Computed values

ordered Sr0.5Ca0.5AuIn2 (space group No. 38) by DFT (r2SCAN) → elastic constant (C44) 24.5 GPa, elastic constant (C55) 34.2 GPa, elastic constant (C66) 51.2 GPa
Sc4HfCu5 (space group No. 123) by DFT (r2SCAN) (remark: metallic, and in good metals electrons carry most of the heat) → bulk over shear modulus 2.27, longitudinal sound speed 4.93 km/s, transverse sound speed 2.60 km/s, mean sound speed 2.90 km/s, Debye temperature 337 K, minimum lattice thermal conductivity 0.85 W/(m K)